Simulation summary

BaLaAgSe3 in Cmcm | r2SCAN meta-GGA | total spin moment: 0.00 μB/formula unit
GaCdY in P-6m2, #187 | r2SCAN meta-GGA (remark: the magnetic order is undecided) | net moment: 0.1 μB/formula unit
AuCs₃I₂ in P-3m1, #164 | r2SCAN meta-GGA | net magnetic moment: 0.00 μB per formula unit
Ni₂PdFeMn₂ in P4mm, #99 | r2SCAN meta-GGA (remark: another spin order may be lower) | total spin moment: 12.85 μB/formula unit
Ti₄La₃O₁₂ in Pnma, #62 | r2SCAN+U | magnetic moment: 1.00 μB per formula unit
In₂MnS₂Se₂ in P1, #1 | M08-HX (remark: another spin order may be lower) | net moment per formula unit: 5.00 μB
Ca₂BaN₂ in P-3m1, #164 | r2SCAN+rVV10 | net magnetic moment: 0.00 μB/formula unit
Ti₅Ge₂C₃ in R-3m, #166 | r2SCAN meta-GGA | net magnetic moment: 0.00 μB per formula unit
Mn₅O₈ in C2/m, #12 | r2SCAN+U | total spin moment per formula unit: 0.00 μB
Pt₂Rh₂Ni₅ in C2/m, #12 | r2SCAN meta-GGA | total magnetic moment per formula unit: 7.08 μB
In₂Ni₃Ti₂ in R-3m, #166 | r2SCAN meta-GGA | total spin moment: 0.00 μB/formula unit
Ni3Ge in Pmmn | r2SCAN meta-GGA | magnetic moment: 0.00 μB/formula unit
YBr₂ (yttrium dibromide) in I4/mmm, #139 | r2SCAN+rVV10 | total magnetic moment: 0.00 μB/formula unit
CrBr₂ (chromous bromide) in P-1, #2 | PBE+D3(BJ) | net magnetic moment: 0.00 μB/formula unit
CuFe₂Hf₅ in P3m1, #156 | r2SCAN meta-GGA | magnetic moment: 3.46 μB per formula unit
IrFeBr₆ in C2, #5 | r2SCAN+U+rVV10 | net magnetic moment: 0.00 μB/formula unit